DFT (r2SCAN) predicts that La3Pt2CuIn3 [P-62m] has a computed bandgap of 0.00 eV.

r2SCAN+rVV10 shifted to the HSE06 gap gives C2S2Cl4 [P21/c] a n(0) of 1.88, an optical dielectric constant of 3.52, a real refractive index (589 nm) of 1.91, a long-wavelength birefringence of 0.136, a birefringence Δn at 589 nm of 0.145 and an Abbe number of 34.

MVS predicts that the (100) face of LaCu₂P₂ [I4/mmm, No. 139] (3.9 Å thick film) has a work function φ of 3.83 eV.

DFT (r2SCAN) gives La2Au3Ga4Al [P-4m2] (remark: metallic, and in good metals electrons carry most of the heat) a longitudinal wave velocity of 3.96 km s⁻¹, a shear wave velocity of 1.99 km s⁻¹, a Debye velocity of 2.23 km s⁻¹, a Debye temperature (ΘD) of 242 K and a κ_min of 0.59 W m-1 K-1.

DFT (r2SCAN) gives Y₂GaSnGe [Pmmn, No. 59] (remark: metallic, and in good metals electrons carry most of the heat) a bulk/shear modulus ratio of 1.97, a longitudinal wave velocity of 4.43 km s⁻¹, a shear wave velocity of 2.44 km s⁻¹, a Debye velocity of 2.72 km s⁻¹, a Debye temperature (ΘD) of 284 K and a κ_min of 0.64 W m-1 K-1.

r2SCAN+rVV10 predicts that AgMg₃Cl₈ [C2/m, No. 12] has a maximum spin moment within an atomic sphere of 0.38 Bohr magnetons.

optPBE-vdW predicts that MnFeCo₂Si₂ [P2₁/c, No. 14] (m/n superlattice, m = 2, n = 2) has a density of states within about 0.4 eV of the Fermi energy of 0.773 states/eV per atom, a spin polarisation in the vicinity of the Fermi level of -28.38 % and a maximum spin magnetic moment on a single atom of 2.767 Bohr magnetons.

DFT (r2SCAN) gives Cs2PbTa2O7 [Imm2] an E_above_hull of 18 meV atom⁻¹, a cohesive energy of the solid of 5.90 eV per atom, a mass density of 7.95 g/cm³ and a formation energy E_f calculated with spin–orbit coupling (SOC) of -2.542 eV per atom.

DFT (r2SCAN) gives Eu₂BiVO₆ [Cmc2₁, No. 36] a valence-band effective DOS at 300 K of 3.3e+20 cm⁻³ and a separation of the two highest valence bands in the VBM spin channel of 0.00 eV.

r2SCAN + SOC gives conduction-band electrons in CuC₃N₃H₄Br [P1̄, No. 2] a Seebeck coefficient α for a doping density of 1e+18/cm³ at 300 K of -718 μV/K, a Seebeck coefficient α for a doping density of 1e+19/cm³ at 300 K of -520 μV/K, a Seebeck coefficient α for a doping density of 1e+20/cm³ at 300 K of -323 μV/K and a Seebeck coefficient α for a doping density of 1e+21/cm³ at 300 K of -136 μV/K.

HSE06+D3(BJ) predicts that SnPtS₂Te₂ [P2/m, No. 10] ([100] axis strained uniaxially by -2.4%) has a lowest q = 0 optical phonon frequency ν_opt (minus sign if imaginary) of 83.55 cm⁻¹.

DFT (r2SCAN) predicts that CsRbK₂Sb₂O₅ [Cm, No. 8] has an effective mass of holes in a direction inclined at 4° to [101̄] of 2.3 m₀, an effective mass of holes in a direction inclined at 11° to [101] of 4.4 m₀ and a b-axis hole mass mh,b of 10 m₀.

r2SCAN with HSE06 band edges predicts that a Nd-on-Al substitution in Al$_2$Si$_2$O$_7$ [C2/c] (remark: further charges may be stable; 4f levels left out) has a (+1/0) defect level above the top of the valence band of 1.75 eV, a (+1/0) defect level below the bottom of the conduction band of 5.44 eV, a (0/-2) defect level above the top of the valence band of 6.30 eV and a (0/-2) defect level below the bottom of the conduction band of 0.89 eV.

DFT (r2SCAN) gives SrEuTiO₄ [I4mm, No. 107] a 2p orbital population per O atom (occupied states) of 5.0 and an occupied O 2p band center relative to the valence band maximum of -4.76 eV.

r2SCAN + SOC predicts that MgCd₂O₃ [Cc, No. 9] (remark: The undoped crystal's own electrons and holes change the coefficient by 10 μV/K or more up to 10¹⁸ per cm³ at 900 K, and the second set's often at heavier doping and lower temperature too. Those values hang on the gap, and on giving electrons and holes the same relaxation time. r2SCAN usually makes a gap too narrow. HSE06 gives these bands a gap of 2.01 eV) has a σ/τ (undoped, 600 K) of 0.00036 ×10¹⁸ per Ω m s and a σ/τ (undoped, 900 K) of 0.020 ×10¹⁸ per Ω m s.

DFT (r2SCAN) predicts that FeCu₂Zn₈ [C2/m, No. 12] has a mean atomic volume of 13.1 Å3/atom.

hybrid DFT (HSE06) gives K₅TlF₈ [I4̄, No. 82] a computed Eg (direct) of 5.08 eV, a computed E_gap with SO coupling of 5.08 eV and a computed lowest direct bandgap including spin-orbit interaction of 5.08 eV.

DFT (r2SCAN) gives CdGaAsS [R3m, No. 160] an absolute value of the nuclear quadrupole coupling constant of sulfur of 7.78 MHz and a highest pure quadrupole resonance frequency of sulfur of 3.89 MHz.

HSE06+D3(BJ) predicts that YTiBr₂Cl₄ [P1, No. 1] (remark: doubtful) has an average electron effective mass of 2.41 m₀.

DFT (r2SCAN) predicts that Nb₂WCr [P4/mmm, No. 123] has a mean atomic volume of 16.0 Å3/atom.

PBEsol+DMFT predicts that FeTi2Ga2 [P4/mbm] has a max. long-lived d moment (PM state) of 1.079 Bohr magnetons, a maximum instantaneous local moment of a d shell of 2.087 Bohr magnetons and a quasiparticle mass enhancement 1/Z of 2.150.

DFT (r2SCAN) gives Cs₃CeF₇ [Cm, No. 8] a principal component of the electric field gradient at the cerium site of 0.52 ×10²¹ V/m² and a ηQ(Ce) of 0.61.

DFT (r2SCAN) gives Ti₂AuSn [I4/mmm, No. 139] a principal component of the electric field gradient at the titanium site of 0.39 ×10²¹ V/m², a ηQ(Ti) of 0.00, an absolute value of the nuclear quadrupole coupling constant of titanium of 2.35 MHz, a highest pure quadrupole resonance frequency of titanium of 0.504 MHz, a principal component of the electric field gradient at the tin site of -18.5 ×10²¹ V/m² and a ηQ(Sn) of 0.00.

DFT (r2SCAN) predicts that Sr₃BiAlO₆ [P2₁/c, No. 14] (remark: without LO-TO splitting) has a highest phonon wavenumber at q = 0 (without LO–TO splitting) of 770 cm⁻¹.